Calculated properties

According to r2SCAN, CIn₂NSc₄ (space group P3̄m1, trigonal) has a resistivity–mean free path product along the worst axis of 367 ×10⁻¹⁶ Ω m².

At the PBEsol level, ZrTiZn₂Si₄ (zirconium titanium zinc silicide) (space group P4mm, tetragonal) shows a lowest zone-center optical phonon frequency (negative if imaginary) of 118.6 cm^-1, a basal-plane ρe-ph at 300 K of 33.62 μΩ-cm, a phonon-limited resistivity along the c axis at 300 K of 80.77 μΩ-cm, a λe-ph of 0.295 and an electron mean free path at 300 K of 6.876 nm.

According to r2SCAN+rVV10, TlAg₂AuBr₈ (thallium silver gold bromide) (space group P1̄, triclinic) has a formation energy per atom of -0.39 eV atom⁻¹.

According to r2SCAN with HSE06 band edges, vanadium at the Cu position in CuP₃Si₂ (space group Cc, monoclinic) has an ε(+/2+) − Ev of 0.08 eV, an Ec − ε(+/2+) of 0.90 eV, an ε(0/+) − Ev of 0.77 eV and a donor ionization energy (0/+) of 0.21 eV.

At the r2SCAN+rVV10 with HSE06 band edges level, PtCoO₂(011̄2) [R3̄m] on ZnGeP₂(101) [I4̄2d] (remark: this method failed a lab check: a barrier's change between two metals on one substrate) shows an electron barrier height of 1.30 eV and a hole barrier height of 0.56 eV.

At the HSE06 level, Cs₃Rb₂CuSb₂ (cesium rubidium copper antimonide) (space group R3̄m, rhombohedral) shows a bulk modulus of 13 GPa.

At the r2SCAN level, the La-Ag compound La₃Ag (space group Imm2, orthorhombic) shows a principal component of the electric field gradient at the silver site of 5.71 ×10²¹ V/m² and an asymmetry parameter of the electric field gradient at Ag of 0.56.

At the r2SCAN+rVV10 level, a (0 1 0)-oriented surface of Ba₂MgAs₂ (barium magnesium arsenide) (space group Ibam, orthorhombic) shows a surface ionization potential (IP) of 2.89 eV.

According to r2SCAN, the V-Mo-Fe compound V₃Mo₂Fe (space group P4/mmm, tetragonal) has an interband contribution to ε2 at 0.5 eV of 114, an interband contribution to ε2 at 0.75 eV of 83, an interband contribution to ε2 at 1 eV of 58, an interband contribution to ε2 at 1.25 eV of 50, an interband contribution to ε2 at 1.5 eV of 36 and an interband contribution to ε2 at 2 eV of 30.

According to WC, PtSSb (space group P2₁3, cubic) has an electronic DOS in a window of about ±0.4 eV centered on the Fermi energy of 0.425 states/eV per atom.

At the r2SCAN level, a (0 0 1)-oriented surface of ordered Ag₂Te₀.₅Se₂.₅ (space group I4/m, tetragonal) (Ag₄TeSe₅-terminated, with Ag₄TeSe₅ beneath) shows an azimuthally averaged tensile surface stress of 0.8 N/m.

At the r2SCAN+U level, Ca₂MnPaO₆ (calcium manganese protactinium oxide) (space group P2₁/c, monoclinic) shows a Mn spin moment magnitude (with SOC) of 3.34 μ_B.